First-principles data

formula  space group  case  method  remark  result
Au6Zn5Zr  No. 65  -  r²SCAN  -  Zr 4d orbital occupancy per atom 3.4; band center ε_4d − EF of occupied Zr states -2.93 eV; Au 5d orbital occupancy per atom 9.7; band center ε_5d − EF of occupied Au states -5.19 eV; Zn 3d orbital occupancy per atom 10; band center ε_3d − EF of occupied Zn states -7.90 eV
CsNaLiYBi2  Pmmn  -  r²SCAN  -  E_f -0.7 eV atom⁻¹
film of Sr2ZnN2(110) (I4/mmm) on Cd2GeAs4(001) (Pnma)  -  -  r²SCAN+rVV10  -  work of separation 0.59 J m⁻²; shortest film–substrate distance 1.93 Å; interface dipole -2.15 eV
AsMgPSi  No. 9  p-type transport  HSE06 with spin–orbit coupling  -  Seebeck coefficient S at T = 600 K and doping concentration 1e+18 cm⁻³ 600 μV K⁻¹; Seebeck coefficient S at T = 600 K and doping concentration 1e+19 cm⁻³ 408 μV K⁻¹; Seebeck coefficient S at T = 600 K and doping concentration 1e+20 cm⁻³ 251 μV K⁻¹; Seebeck coefficient S at T = 600 K and doping concentration 1e+21 cm⁻³ 132 μV K⁻¹
AuPtSr2  No. 38  -  r²SCAN  -  E_f -0.9 eV atom⁻¹
P6Sb4Se18  No. 14  missing phosphorus atom (VP), site multiplicity 4, Wyckoff letter e, coordinates 0.25 0.65 0.69  r²SCAN+rVV10 with HSE06 band edges  -  (+1/−1) defect level above the top of the valence band 1.08 eV; (+1/−1) defect level below the bottom of the conduction band 0.99 eV
NiO5ZnZr  No. 13  -  r²SCAN+U  -  maximum local moment m_max 0.62 Bohr magnetons; saturation magnetic polarisation Js 0.00 T
PPt8Y2  No. 38  -  r²SCAN  -  density of states at the Fermi level 0.38 per eV per atom
Heusler InNi2Zr  No. 225  -  r²SCAN  -  unscreened free-carrier plasma energy ħω_p 4.21 eV; ħω of the lowest plasmon 13.94 eV; solar absorptance αs (opaque) 48 %; fraction of daylight transmitted by a 10-nm-thick film 34 %; mean imaginary part of the interband dielectric function from 800 to 2500 nm 27
AsCl2Cs5Se4  No. 38  -  r²SCAN+rVV10 shifted to the HSE06 gap  -  na(589 nm) 1.95; refractive index nb at 589 nm 1.96; refractive index at 589 nm for light polarized along c 1.94
Ir2RhCu  I-4m2  on the lattice of Ir2RhPt  HSE06  -  average DOS within approximately ±0.2 eV of the Fermi level 0.753 states/eV per atom; ⟨vF⟩ 4.808 10⁵ m/s
Pt(001) on SiO2(100) (rutile type)  -  -  r²SCAN+rVV10  -  metal–substrate distance 2.73 Å
Au2BiP2  No. 12  -  r²SCAN  -  hull distance 21 meV atom⁻¹; atomization energy per atom 3.29 eV atom⁻¹; mass per unit volume 9.89 g/cc; ΔHf (incl. SOC) -0.086 eV atom⁻¹
CoO10P2Ti2  No. 14  -  r²SCAN+U  -  E_f -2.7 eV atom⁻¹
Pt2Sn2Sr3  No. 57  -  r²SCAN  -  density of states at the Fermi level with spin-orbit coupling 0.37 per eV per atom
Ge4NiZr  No. 123  -1% isotropic strain within the (001) plane  r²SCAN  -  average DOS within approximately ±0.2 eV of the Fermi level 0.421 states/eV per atom; total energy per atom referenced to zero strain 1.812 meV atom⁻¹; direction-averaged in-plane stress σip (positive for tension) -1.533 GPa
perovskite CdVO3  Pnma  -  r²SCAN+U  -  spacing between the uppermost valence band and the next one of like spin 0.00 eV
Nb4O6Sr  No. 123  -  r²SCAN  -  average on-site harmonic force constant for strontium 50 N/m; average on-site harmonic force constant for niobium 309 N/m; average on-site harmonic force constant for oxygen 190 N/m
MgP14Sn  No. 62  -  r²SCAN with spin–orbit coupling  -  spin-splitting energy ΔE (VB) 0.00 meV; valence-band spin-splitting strength αv 0.00 eV Å; conduction band spin-splitting energy 0.00 meV; spin-splitting coefficient α for conduction electrons 0.00 eV Å
C10H18F6N4Si  No. 14  -  HSE06  -  computed electronic band gap 5.8 eV
Li2AgZn  P4/mmm  at 6 GPa  r²SCAN  doubtful  ⟨vF⟩ 9.434 10⁵ m/s
Sc2TeSe3  P1  -3% biaxial strain in the (010) plane  r²SCANh  -  computed electronic band gap 0.9 eV
Ir2ScY2  No. 127  -  r²SCAN  -  average QTAIM atomic volume of Y 15.7 Å^3; average QTAIM atomic volume of Sc 15.8 Å^3; average QTAIM atomic volume of Ir 30.5 Å^3
W2Ru3Ni  Cm  -1.2% biaxial strain in the (100) plane  optPBE-vdW  -  computed electronic band gap 0.0 eV
aluminium monotelluride  No. 225  under uniaxial strain of -1.5% in the [001] direction  vdW-DF-C09  -  average DOS within approximately ±0.2 eV of the Fermi level 0.447 states/eV per atom; ⟨vF⟩ 9.593 10⁵ m/s; total energy per atom referenced to zero strain 2.053 meV atom⁻¹; uniaxial stress (+ tensile, − compressive) -1.783 GPa
Na2HgSe2  I4/mmm  +1.6% biaxial strain in the (001) plane  MN15  -  computed minimum direct energy gap 3.665 eV
beta-zirconium monosilicide  No. 63  (0 1 0) face, outermost layer Si, subsurface Zr  r²SCAN  -  work function 4.5 eV
Al2HfNi4Ti  No. 187  -  r²SCAN  -  σ_abs/V for a small spherical nanoparticle in water at λ = 400–700 nm 12 μm²/μm³; σ_abs/V for a small spherical nanoparticle in water at λ = 700–1350 nm 6.4 μm²/μm³
CdHg4S3Te2  R3m  -  LDA  without LO-TO splitting  highest Γ-point phonon frequency 280 cm-1
C6H8N2O2  P-1  -  r²SCAN+rVV10  -  C 2p orbital occupancy per atom 2.5; centre of gravity of the occupied C 2p states with respect to the top of the valence band -5.01 eV; H 1s orbital occupancy per atom 0.6; centre of gravity of the occupied H 1s states with respect to the top of the valence band -5.42 eV; O 2p orbital occupancy per atom 4.7; centre of gravity of the occupied O 2p states with respect to the top of the valence band -3.26 eV
6H-BaFeO3  P63/mmc  -  r²SCAN+U  -  E_f -2.2 eV atom⁻¹
CrGe3Pt4Y2  No. 115  -  r²SCAN  -  largest on-site spin moment (sphere-integrated) 3.14 Bohr magnetons